DFT results

## MgZn8 (I4/mmm)
LDA results
conventional cell volume: 257.6 Å³
number of atoms in the cell: 18
volume per atom: 14.31 Å³

## Ni3PdAu2Zn2 (Fmmm)
PBEsol results
conventional cell volume (Z = 4): 424.0 Å³
volume per atom: 13.25 Å³

## brannerite-type MnV2O6 (C2/m)
r2SCAN results
conventional cell volume (18 atoms): 200.7 Å³

## NbV2Si (Cmcm)
r2SCAN results
conventional cell volume (Z = 4): 233.4 Å³

## TaCrP2 (Imm2)
PBE results
conventional cell volume (Z = 2): 114.8 Å³

## Ga6AlN2As5 (Cm)
PET-OMat-S (machine-learned potential) results
conventional cell volume: 549.1 Å³
number of formula units Z: 2
volume per atom: 19.61 Å³

## LuO2 (C2/m)
PET-MAD-S 1.6+D3(BJ) (machine-learned potential) results
conventional cell volume: 143.1 Å³
number of formula units Z: 4

## ZrIr2Zn (Fm-3m)
optB88-vdW results
conventional cell volume (Z = 4): 256.1 Å³

## ZrSi (Cmmm)
LDA results
conventional cell volume (Z = 2): 68.86 Å³
volume per atom: 17.21 Å³

## RhBiP (P21/c)
r2SCAN results
conventional cell volume: 236.8 Å³
number of formula units Z: 4
volume per atom: 19.73 Å³

## Mg2Pd3Sn2 (R3m)
LDA results
conventional cell volume (hexagonal axes): 370.8 Å³
number of atoms in the cell: 21

## CuZnGe (F-43m)
PBEsol results
conventional cell volume: 184.5 Å³
number of atoms in the cell: 12